Computed values

| compound | space group | functional | result |
|---|---|---|---|
| magnesium thioaluminate | P-42m, No. 111 | MS2 | cell volume V (Z = 1) 151.7 Å³; volume per atom 21.67 Å³ |
| Ge2O | P-3m1 | DFT (PBEsol) | cell volume V 42.25 Å³; number of formula units Z 1 |
| Bi2ZnFeTe5 | C2/m, No. 12 | r2SCAN+rVV10 | cell volume V 1112 Å³; number of formula units Z 4 |
| ScTaAl | P4/nmm, No. 129 | DFT (r2SCAN) | cell volume V (Z = 2) 120.9 Å³ |
| Sc3AlN4 | P21/m, No. 11 | DFT (PBEsol) | cell volume V 168.0 Å³; number of atoms in the cell 16 |
| Zr2Co2Zn | Immm | DFT (r2SCAN) | cell volume V 158.4 Å³; number of atoms in the cell 10; volume per atom 15.84 Å³ |
| ScAuZnAl | F-43m, No. 216 | PET-OMAD-S (machine-learned potential) | cell volume V 264.7 Å³; number of formula units Z 4 |
| Na4Sr2TiAs4 | Cmc21, No. 36 | hybrid DFT (HSE06) | cell volume V 1206 Å³; number of atoms in the cell 44 |
| chrome carbide | R-3c, No. 167 | DFT (r2SCAN) | cell volume V (hexagonal axes) 278.9 Å³; number of atoms in the cell 30; volume per atom 9.296 Å³ |
| potassium pentafluoromanganate(III) | C2/c, No. 15 | r2SCAN+U+rVV10 | cell volume V 507.8 Å³; number of formula units Z 4 |
| Ti2Nb3N5 | C2/m | DFT (r2SCAN) | cell volume V 204.9 Å³; number of formula units Z 2 |
| chalcopyrite AgInS2 | I-42d | DFT (r2SCAN) | cell volume V 393.1 Å³; number of formula units Z 4 |
| CsHI2 | I4/mcm | OFR2 | cell volume V (Z = 4) 642.2 Å³ |
| cerium monosilicide | Pnma, No. 62 | r2SCAN+D4 | cell volume V (8 atoms) 193.4 Å³; volume per atom 24.18 Å³ |
| calcium amide | I41/amd, No. 141 | r2SCAN+rVV10 | cell volume V (28 atoms) 268.5 Å³ |
| ZrIr5P | P4/mmm, No. 123 | r2SCAN+SOC | cell volume V (7 atoms) 105.1 Å³ |